[r²SCAN] SrPd4AlSn2 intermetallic [R-3m, rhombohedral]: energy above hull = 80 meV/atom, cohesive energy = 4.24 eV/atom, states at Fermi level = 0.41 per eV per atom, unenhanced Sommerfeld coefficient = 7.76 mJ/(mol K²), density = 8.04 g/cm³, formation energy with spin-orbit coupling = -0.691 eV/atom
[r²SCAN] potassium platinum protactinium oxide (K2PtPaO6) [Fm-3m, cubic]: energy above hull = 12 meV/atom, cohesive energy = 5.25 eV/atom, states at Fermi level = 0.45 per eV per atom, unenhanced Sommerfeld coefficient = 10.7 mJ/(mol K²), density = 7.09 g/cm³, formation energy with spin-orbit coupling = -2.201 eV/atom
[r²SCAN] Ca5Zn6 intermetallic [Cmmm, orthorhombic]: energy above hull = 13 meV/atom, cohesive energy = 2.01 eV/atom, states at Fermi level = 0.78 per eV per atom, unenhanced Sommerfeld coefficient = 20.2 mJ/(mol K²), density = 3.59 g/cm³
[r²SCAN] yttrium tantalum ruthenium boride (Y2TaRu5B2) [P4/mbm, tetragonal]: energy above hull = 0.0 meV/atom, cohesive energy = 6.55 eV/atom, states at Fermi level = 0.56 per eV per atom, unenhanced Sommerfeld coefficient = 13.3 mJ/(mol K²), density = 10.2 g/cm³, formation energy with spin-orbit coupling = -0.541 eV/atom
[r²SCAN] YRhPt2Si2 [P-3m1]: energy above hull = 57 meV/atom, cohesive energy = 6.12 eV/atom, states at Fermi level = 0.31 per eV per atom, unenhanced Sommerfeld coefficient = 4.44 mJ/(mol K²), density = 10.62 g/cm³, formation energy with spin-orbit coupling = -1.065 eV/atom
[r²SCAN] yttrium magnesium platinum silicide (Y3Mg3PtSi2) [P-62m, hexagonal]: energy above hull = 0.0 meV/atom, cohesive energy = 4.45 eV/atom, states at Fermi level = 0.32 per eV per atom, unenhanced Sommerfeld coefficient = 6.75 mJ/(mol K²), density = 5.10 g/cm³, formation energy with spin-orbit coupling = -0.830 eV/atom
[r²SCAN] Y2IrCu2 [C2/c]: energy above hull = 66 meV/atom, cohesive energy = 5.09 eV/atom, states at Fermi level = 0.48 per eV per atom, unenhanced Sommerfeld coefficient = 5.70 mJ/(mol K²), density = 8.62 g/cm³, formation energy with spin-orbit coupling = -0.458 eV/atom
[r²SCAN] SrMgAuZn2 intermetallic [Imm2, orthorhombic]: energy above hull = 50 meV/atom, cohesive energy = 2.39 eV/atom, states at Fermi level = 0.51 per eV per atom, unenhanced Sommerfeld coefficient = 6.00 mJ/(mol K²), density = 6.65 g/cm³, formation energy with spin-orbit coupling = -0.424 eV/atom
[r²SCAN] barium zinc silicide (Ba2Zn5Si3) [P4mm, tetragonal]: energy above hull = 31 meV/atom, cohesive energy = 2.87 eV/atom, states at Fermi level = 0.26 per eV per atom, unenhanced Sommerfeld coefficient = 6.1 mJ/(mol K²), density = 5.50 g/cm³
[r²SCAN] Sr3In6Sn5 intermetallic [Pmmn, orthorhombic]: energy above hull = 65 meV/atom, cohesive energy = 2.93 eV/atom, states at Fermi level = 0.35 per eV per atom, unenhanced Sommerfeld coefficient = 11.5 mJ/(mol K²), density = 6.07 g/cm³, formation energy with spin-orbit coupling = -0.354 eV/atom
[r²SCAN+U] Li4Cr3Sn5O16 [Cm]: energy above hull = 63 meV/atom, states at Fermi level = 0.02 per eV per atom, unenhanced Sommerfeld coefficient = 1.4 mJ/(mol K²), density = 5.46 g/cm³, formation energy with spin-orbit coupling = -2.090 eV/atom
[r²SCAN] Ti11Pt4Zn9 intermetallic [Cmmm, orthorhombic]: energy above hull = 59 meV/atom, cohesive energy = 4.13 eV/atom, states at Fermi level = 0.45 per eV per atom, unenhanced Sommerfeld coefficient = 25.4 mJ/(mol K²), density = 8.34 g/cm³, formation energy with spin-orbit coupling = -0.488 eV/atom
[r²SCAN] zirconium palladium phosphide (Zr5Pd9P7) [Amm2, orthorhombic]: energy above hull = 0.0 meV/atom, cohesive energy = 5.25 eV/atom, states at Fermi level = 0.28 per eV per atom, unenhanced Sommerfeld coefficient = 14.1 mJ/(mol K²), density = 8.19 g/cm³
[r²SCAN] NbNiRh2 intermetallic [P4/mmm, tetragonal]: energy above hull = 2 meV/atom, cohesive energy = 5.97 eV/atom, states at Fermi level = 0.40 per eV per atom, unenhanced Sommerfeld coefficient = 3.80 mJ/(mol K²), density = 10.79 g/cm³
[r²SCAN] manganese aluminum silicide (Mn4Al13Si4) [F-43m, cubic]: energy above hull = 48 meV/atom, cohesive energy = 3.87 eV/atom, states at Fermi level = 0.24 per eV per atom, unenhanced Sommerfeld coefficient = 11.6 mJ/(mol K²), density = 3.64 g/cm³
[r²SCAN] Y3Ir2AuZn3 intermetallic [P-62m, hexagonal]: energy above hull = 8 meV/atom, cohesive energy = 4.57 eV/atom, states at Fermi level = 0.50 per eV per atom, unenhanced Sommerfeld coefficient = 10.71 mJ/(mol K²), density = 9.93 g/cm³, formation energy with spin-orbit coupling = -0.736 eV/atom